Computed values

AgSn [P63/mmc] by r2SCAN meta-GGA => total DOS at the Fermi energy calculated with SOC 0.36 per eV per atom
NaScSi<sub>2</sub>O<sub>6</sub> pyroxene by r2SCAN meta-GGA => splitting of the top two valence bands 0.13 eV
Ni2Sn3 [P-3m1] by HSE06 hybrid DFT => formation energy -0.07 eV per atom
Rb<sub>3</sub>YAc<sub>2</sub>O<sub>6</sub> [C2/m] by r2SCAN meta-GGA => m<sub>e</sub>* 0.47 mₑ
CoSn(SO4)2 [P-1] by r2SCAN+U and HSE06 (remark: has imaginary modes) => electronic contribution to the dielectric constant 3.12, real part of the refractive index 1.77, optical birefringence 0.031, reflectance R (hν < E<sub>g</sub>) 0.077, electronic polarisability 15.5 Å³ per formula unit, highest longitudinal-optic (LO) polar mode frequency 1255 cm⁻¹
LaY3Cu4 [P4/mmm] by r2SCAN meta-GGA => formation energy -0.18 eV per atom
Ga<sub>2</sub>Te<sub>5</sub> (digallium pentatelluride) [I4/m] by HSE06 hybrid DFT => elastic modulus C<sub>44</sub> 14.04 GPa, ν<sub>VRH</sub> 0.111, longitudinal wave speed c<sub>L</sub> in a polycrystal 2.579 km/s, transverse elastic wave velocity in the polycrystal 1.706 km/s, Θ<sub>D</sub> (elastic) 174.3 K
Ba<sub>2</sub>NiH<sub>4</sub> [C2/c] by HSE06 hybrid DFT => computed minimum vertical gap between the valence and conduction bands 1.39 eV, computed E<sub>gap</sub> with SO coupling 1.30 eV
Sr<sub>2</sub>CuNi<sub>2</sub> [Immm] by DFT (PBEsol) => min. optical phonon freq. at Γ (imag. as negative) 95.60 cm⁻¹, λ 0.199, conduction-electron mean free path at 300 K 12.09 nm
NaPbO(AsO<sub>4</sub>) [C2/c] by r2SCAN meta-GGA => average volume per atom 13.7 Å³/atom
RbMnCrSe<sub>3</sub> [P2<sub>1</sub>/m] by r2SCAN+rVV10 => m<sub>e</sub>* 7.30 mₑ
CuIrTeO<sub>6</sub> [P-31c] by HSE06 hybrid DFT => largest principal hole effective mass 3.0 mₑ, valence-band density-of-states effective mass 2.7 mₑ, N<sub>V</sub> (300 K) 1.1e+20 cm^-3
CuHg<sub>2</sub>AlTe<sub>4</sub> [Pmn2<sub>1</sub>], Mg<sub>Al</sub> defect by r2SCAN+rVV10 with HSE06 band edges => acceptor ionization energy (0/-1) 0.03 eV, (0/-1) CTL below the CBM 0.98 eV
Sr2Pt2Cu [Immm] by r2SCAN meta-GGA => formation energy -0.72 eV per atom
Ge3O4 [P42/mbc], S on O's site, site 8g at 0.33 0.83 0.25, in the growth that favours it most by r2SCAN with HSE06 band edges (remark: further charges may be stable) => formation energy in the 0 charge state with the Fermi level at the valence band maximum 1.30 eV, formation energy in the -2 charge state with the Fermi level at the valence band maximum 6.97 eV
Mg<sub>2</sub>Hf<sub>3</sub>Zn<sub>2</sub> [Cmmm] by r2SCAN meta-GGA => bulk resistivity times mean free path along the axis where the product is largest 34.0 ×10⁻¹⁶ Ω m²